First-principles data

## fluorite-type mercury difluoride
r²SCAN with spin–orbit coupling results
remark: The undoped crystal's own electrons and holes change the coefficient by 10 μV/K or more up to 10¹⁸ per cm³ at 900 K, and the second set's often at heavier doping and lower temperature too. Those values hang on the gap, and on giving electrons and holes the same relaxation time. r2SCAN usually makes a gap too narrow. HSE06 gives these bands a gap of 2.48 eV
intrinsic S at T = 600 K (DOS scattering model): -904 μV K⁻¹
intrinsic S at T = 900 K (DOS scattering model): -591 μV K⁻¹

## C5H5ClN2 [P21/c]
r²SCAN+rVV10 results
electron effective mass m*: 2.80 m_0

## S3 Se3 Ti1 Zr2 [P3m1]
r²SCAN+rVV10 results
formation enthalpy: -1.6 eV/atom

## rutile SnO2 [P42/mnm], interstitial Al, in the growth that favours it most
r²SCAN with HSE06 band edges results
remark: further charges may be stable
ΔE_f(q = +3) with the Fermi energy at the VBM: -5.19 eV
ΔE_f(q = +2) with the Fermi energy at the VBM: -2.57 eV
ΔE_f(q = 0) with the Fermi energy at the VBM: 2.99 eV

## Ca2 Mg3 Sr1 [P4/mmm]
r2SCAN meta-GGA results
DOS at E_F: 0.85 per eV per atom

## Ag2 In2 S6 Si1 [Cc]
r2SCAN meta-GGA results
volume: 23 Å³ per atom

## fcc Cu(110)/cubic Cs2GeF6(110) interface
r²SCAN+rVV10 results
remark: this method failed a lab check: work of separation
ideal work of separation: 0.375 J m-2

## In2 N4 Sc1 Y1 [I4/mmm]
r2SCAN meta-GGA results
frequency of the lowest Γ-point optical mode (negative values denote imaginary frequencies): 99.57 cm⁻¹

## magnesium aluminium oxide spinel, temperature: 300
r2SCAN meta-GGA results
κ_L along c at 300 K (r2SCAN-BTE): 35.80 W/m-K
lab value: thermal conductivity = 14.6 W/(m K) (spinel, 300 K)

## As1 Au1 La1 [P63/mmc]
SevenNet-l3i5 (machine-learned potential) results
remark: doubtful: it relaxed to a cell whose proportions differ from the given one's by over 8%
G_Hill: 26.03 GPa
VRH-averaged elastic modulus E: 69.51 GPa
C11: 135.7 GPa
C12: 76.54 GPa
C13: 45.25 GPa
C33: 74.78 GPa

## Hf2S (dihafnium sulfide) [P63/mmc], neutral Hf vacancy (V_Hf), Hf-rich limit
r2SCAN meta-GGA results
defect formation energy: 2.7 eV

## Cl4 Cs2 In1 Rb1 [P2/m]
HSE06 hybrid DFT results
computed band gap: 4.1 eV

## amorphous GeSiTe (atomic ratio Ge:Si:Te = 22:25:53)
r²SCAN+rVV10 results
remark: a learned potential made the glass; this method failed its lab check; its conductivities tend to be low
Allen–Feldman thermal conductivity κ_AF at T = 100 K: 0.127 W/m-K
Allen–Feldman thermal conductivity κ_AF at T = 150 K: 0.133 W/m-K
Allen–Feldman thermal conductivity κ_AF at T = 200 K: 0.136 W/m-K
Allen–Feldman thermal conductivity κ_AF at T = 250 K: 0.137 W/m-K
Allen–Feldman thermal conductivity κ_AF at T = 400 K: 0.139 W/m-K
Allen–Feldman thermal conductivity κ_AF at T = 500 K: 0.139 W/m-K

## C3 Y4 [I-43d]
r2SCAN meta-GGA results
remark: signs depend on the cell's orientation
lattice-mediated part of the Pockels coefficient r41: -5.21 pm/V

## P4 Te1 Y5 [Immm]
r2SCAN meta-GGA results
4d orbital population per Y atom (occupied states): 2.0
3p orbital population per P atom (occupied states): 4.0
occupied P 3p band centre relative to E_F: -2.90 eV
5s orbital population per Te atom (occupied states): 1.6
occupied Te 5s band centre relative to E_F: -12.59 eV
5p orbital population per Te atom (occupied states): 4.5

## Ag2 Au2 Se4 Si1 [C2], temperature: 900, bands: hse06, carriers: holes, doping: 19
strained cells' levels (r²SCAN, without spin-orbit coupling) results
deformation potential E_def of the valence band: 2.7 eV

## I3 La3 Pb1(110) [I4132], terminated by half a layer of La2I4, with I3 La3 Pb1 beneath
r²SCAN+rVV10 results
specific surface energy: 0.5 J m-2

## Cu1 O1 Se1 Y1 [P4/nmm], Zr at the Y position (Zr_Y), at the allowed chemical potentials that minimize its formation energy
r²SCAN with HSE06 band edges results
defect formation energy at mid-gap: 0.79 eV

## SrPdTl2 [Cmcm]
r2SCAN meta-GGA results
density ρ: 9.68 g cm⁻³
E_hull (compound itself excluded from the hull): -27 meV atom⁻¹
cohesive energy per atom: 3.00 eV/atom
electronic DOS g(E_F): 0.53 per eV per atom

## Li3AlF6 [C2/c]
r2SCAN meta-GGA results
c-axis hole mass m_h,c: 16 m_0

## Ac4 Au1 S7 [C2/m]
r²SCAN+rVV10 results
volume-normalized absorption cross section of a small nanosphere in water (400–700 nm): 2.7 μm²/μm³
volume-normalized absorption cross section of a small nanosphere in water (700–1350 nm): 7.7 μm²/μm³

## Pt1 Ru7 [Fmm2]
MACE-MPA-0 (machine-learned potential) results
frequency of the lowest Γ-point optical mode (negative values denote imaginary frequencies): 112.9 cm⁻¹

## Cu1 Ge2 Mn1 Pd1 [I-4m2]
WC results
DOS within ~0.2 eV of E_F: 0.367 states/eV per atom
degree of spin polarisation around E_F: -1.63 %
highest spin moment of any atom: 3.905 μB

## Nb14 Pt1 Sn1 [Cmmm]
r2SCAN meta-GGA results
bulk modulus K: 181 GPa